Simulation summary

At the HSE06 + SOC level, beta-K2Te2 in P63/mmc shows a σaa/τ at zero doping and T = 600 K of 2.4e-05 ×10¹⁸ per Ω m s, a σaa/τ at zero doping and T = 900 K of 0.0019 ×10¹⁸ per Ω m s and an intrinsic c-axis conductivity normalised by the relaxation time τ at 600 K of 3.9e-05 ×10¹⁸ per Ω m s.